Calculated properties

rhombohedral LaOH (space group R-3m)
functional: DFT-HSE06
volume of the conventional unit cell (hexagonal axes): 280.9 Å³
number of atoms in the cell: 18

hexagonal Ho4Ga2AlSi2 (space group P63/mmc)
functional: DFT-r2SCAN
unit cell volume (18 atoms): 420.8 Å³

tetragonal CuInTiS4 (space group P4122)
functional: r2SCAN+rVV10
unit cell volume (Z = 4): 536.8 Å³

cubic RuAgZnSn (space group F-43m)
functional: DFT-r2SCAN
unit cell volume: 259.7 Å³
number of formula units Z: 4
volume per atom: 16.23 Å³

triclinic SbSeOF7 (space group P1)
functional: r2SCAN+D4
unit cell volume: 149.2 Å³
number of formula units Z: 1

tetragonal MoSiC2 (space group P-4m2)
functional: AM05
volume of the conventional unit cell: 46.30 Å³
number of atoms in the cell: 4
volume per atom: 11.57 Å³

tetragonal Ga2Te5 (space group I4/m)
functional: DFT-r2SCAN
volume of the unit cell (Z = 2): 459.8 Å³
volume per atom: 32.84 Å³

rhombohedral BaMnCl6 (space group R-3)
functional: DFT-PBE
unit cell volume (hexagonal axes, 24 atoms): 676.8 Å³

Hf3Zr2WN6 (space group P3m1)
functional: PET-OMAD-S (machine-learned potential)
cell volume: 134.5 Å³
number of formula units Z: 1
volume per atom: 11.21 Å³

monoclinic ordered In0.25Al0.75P0.25As0.75 (space group Pm)
functional: GFN1-xTB (tight binding)
unit cell volume: 180.7 Å³
number of atoms in the cell: 8

hexagonal PbFe12O19 (space group P63/mmc)
functional: r2SCAN+D4
unit cell volume (64 atoms): 685.4 Å³

rhombohedral Zn2LaSbO6 (space group R-3)
functional: DFT-PBEsol
unit cell volume (hexagonal axes, 30 atoms): 404.4 Å³

Cr2Rh9Pd (space group P4/mmm)
functional: DFT-r2SCAN
unit cell volume (Z = 1): 164.5 Å³
volume per atom: 13.71 Å³

Nb2Co2Ga (space group P4/mbm)
functional: DFT-PBEsol
cell volume: 139.3 Å³
number of atoms in the cell: 10
volume per atom: 13.93 Å³

orthorhombic Ga3AsS3 (space group Pmn21)
functional: DFT-r2SCAN
cell volume: 316.0 Å³
number of formula units Z: 2
volume per atom: 22.57 Å³

hexagonal Np2Ir3In (space group P63/mmc)
functional: DFT-r2SCAN
unit cell volume: 230.8 Å³
number of formula units Z: 2